Computed values

According to DFT (r2SCAN), GaRuNbO6 (P2/c, monoclinic) has a cell volume V (72 atoms) of 759.6 Å³.
According to DFT (r2SCAN), AgInTeS (I2_12_12_1, orthorhombic) has a cell volume V of 462.8 Å³, a number of atoms in the cell of 16 and a volume per atom of 28.92 Å³.
According to hybrid DFT (HSE06), MgSn5S6 (C2/m, monoclinic) has a volume of the unit cell (24 atoms) of 572.9 Å³.
According to rev-vdW-DF2, Bi3SbTe6 (R3m, rhombohedral) has a unit-cell volume (hexagonal axes, 30 atoms) of 1028 Å³ and a volume per atom of 34.26 Å³.
At the DFT-PBEsol level, TaNb2Al9 (Immm, orthorhombic) shows a unit-cell volume of 376.0 Å³ and a number of atoms in the cell of 24.
According to DFT-PBEsol, LiSr7Al16Si16O64 (P1, triclinic) has a volume of the unit cell of 1419 Å³ and a number of formula units Z of 1.
At the DFT-PBE level, Hf2VRe3 (P6_3/mmc, hexagonal) shows a conventional cell volume of 204.7 Å³ and a number of formula units Z of 2.
According to r2SCAN+rVV10, Cs3TeBr (Cmcm, orthorhombic) has a unit cell volume (20 atoms) of 1064 Å³.
According to r2SCAN+U, NaV3O5(PO4)2 (Pna2_1, orthorhombic) has a conventional cell volume (76 atoms) of 1012 Å³.
At the DFT-PBE level, LiAlSe2 (P3m1, trigonal) shows a volume of the conventional unit cell (4 atoms) of 100.4 Å³.
At the PET-OMAD-S (machine-learned potential) level, Mg8SnGe3 (Pm-3m, cubic) shows a unit cell volume of 269.4 Å³ and a number of atoms in the cell of 12.
According to vdW-DF2, In4GeSb2Se (I-42m, tetragonal) has a conventional cell volume of 594.3 Å³ and a number of formula units Z of 2.
According to PET-OMat-S (machine-learned potential), AgCu7 (Fm-3m, cubic) has a unit cell volume of 403.3 Å³, a number of formula units Z of 4 and a volume per atom of 12.60 Å³.
At the DFT (r2SCAN) level, Sn2Cd2SeTe3 (R-3m) shows a unit cell volume (hexagonal axes, 24 atoms) of 690.6 Å³.
At the r2SCAN+rVV10 level, Ag2CuSbSe4 (I-4, tetragonal) shows a conventional cell volume (Z = 2) of 406.2 Å³.
According to DFT-PBEsol, YSc2Al2N5 (C2/m, monoclinic) has a cell volume V of 430.2 Å³ and a number of formula units Z of 4.